Simulation summary

Formula, Symmetry, Method, Result
Zn2GaSiAs4, No. 121, DFT-r2SCAN, energy above hull 50 meV/atom; cohesive energy 3.00 eV/atom; states at Fermi level 0.36 per eV per atom; unenhanced Sommerfeld coefficient 6.80 mJ/(mol K²); density 5.01 g/cm³
NbV4Fe5, P4/mmm, DFT-r2SCAN, energy above hull 79 meV/atom; cohesive energy 4.87 eV/atom; states at Fermi level 0.77 per eV per atom; unenhanced Sommerfeld coefficient 18.2 mJ/(mol K²); density 7.33 g/cm³
Hf3O, No. 155, DFT-r2SCAN, energy above hull 8 meV/atom; cohesive energy 6.94 eV/atom; states at Fermi level 0.29 per eV per atom; unenhanced Sommerfeld coefficient 2.76 mJ/(mol K²); density 13.37 g/cm³; formation energy with spin-orbit coupling -1.456 eV/atom
TaVGa, No. 74, DFT-r2SCAN, energy above hull 45 meV/atom; cohesive energy 5.44 eV/atom; states at Fermi level 0.60 per eV per atom; unenhanced Sommerfeld coefficient 4.26 mJ/(mol K²); density 11.02 g/cm³; formation energy with spin-orbit coupling -0.284 eV/atom
Sc3Ir2Si4, Pnma, DFT-r2SCAN, energy above hull 2 meV/atom; cohesive energy 6.03 eV/atom; states at Fermi level 0.38 per eV per atom; unenhanced Sommerfeld coefficient 8.01 mJ/(mol K²); density 7.14 g/cm³; formation energy with spin-orbit coupling -1.025 eV/atom
Ti3Ni12Zn, P4/mmm, DFT-r2SCAN, energy above hull 0.0 meV/atom; cohesive energy 4.84 eV/atom; states at Fermi level 0.34 per eV per atom; unenhanced Sommerfeld coefficient 12.6 mJ/(mol K²); density 8.40 g/cm³
HfCo2Si2, I4/mmm, DFT-r2SCAN, energy above hull 0.0 meV/atom; cohesive energy 5.72 eV/atom; states at Fermi level 0.40 per eV per atom; unenhanced Sommerfeld coefficient 4.75 mJ/(mol K²); density 8.96 g/cm³; formation energy with spin-orbit coupling -0.687 eV/atom
Nb2PdSn, No. 123, DFT-r2SCAN, energy above hull 42 meV/atom; cohesive energy 5.35 eV/atom; states at Fermi level 0.84 per eV per atom; unenhanced Sommerfeld coefficient 7.92 mJ/(mol K²); density 9.64 g/cm³; formation energy with spin-orbit coupling -0.288 eV/atom
Hf5MnCo6, No. 71, DFT-r2SCAN, energy above hull 3 meV/atom; cohesive energy 5.67 eV/atom; states at Fermi level 0.33 per eV per atom; unenhanced Sommerfeld coefficient 9.4 mJ/(mol K²); density 11.78 g/cm³; formation energy with spin-orbit coupling -0.394 eV/atom
BaIrIn, No. 12, DFT-r2SCAN, energy above hull 83 meV/atom; cohesive energy 4.28 eV/atom; states at Fermi level 0.57 per eV per atom; unenhanced Sommerfeld coefficient 4.05 mJ/(mol K²); density 8.47 g/cm³; formation energy with spin-orbit coupling -0.422 eV/atom
Y4NBr2Cl3, C2/m, DFT-r2SCAN, energy above hull 54 meV/atom; cohesive energy 4.81 eV/atom; states at Fermi level 0.06 per eV per atom; unenhanced Sommerfeld coefficient 1.4 mJ/(mol K²); density 4.44 g/cm³
La2Rh2GeSi, No. 99, DFT-r2SCAN, energy above hull 81 meV/atom; cohesive energy 5.51 eV/atom; states at Fermi level 0.45 per eV per atom; unenhanced Sommerfeld coefficient 6.42 mJ/(mol K²); density 7.44 g/cm³
BaPd2P2, P4/mmm, DFT-r2SCAN, energy above hull 0.0 meV/atom; cohesive energy 4.31 eV/atom; states at Fermi level 0.20 per eV per atom; unenhanced Sommerfeld coefficient 2.35 mJ/(mol K²); density 6.53 g/cm³
Cs3Am2Cl8, No. 2, r2SCAN+rVV10, energy above hull 35 meV/atom; cohesive energy 3.82 eV/atom; states at Fermi level 0.57 per eV per atom; unenhanced Sommerfeld coefficient 17.4 mJ/(mol K²); density 4.27 g/cm³; formation energy with spin-orbit coupling -2.425 eV/atom
ScZrAl, No. 107, DFT-r2SCAN, energy above hull 81 meV/atom; cohesive energy 4.75 eV/atom; states at Fermi level 0.69 per eV per atom; unenhanced Sommerfeld coefficient 4.89 mJ/(mol K²); density 4.31 g/cm³
BaRu2Ga2B, No. 123, DFT-r2SCAN, energy above hull 0.0 meV/atom; cohesive energy 4.89 eV/atom; states at Fermi level 0.46 per eV per atom; unenhanced Sommerfeld coefficient 6.48 mJ/(mol K²); density 7.47 g/cm³